With PBEsol, we obtain for cubic BaSrPdAg (F-43m) a volume of the unit cell of 446.9 Å³ and a number of formula units Z of 4.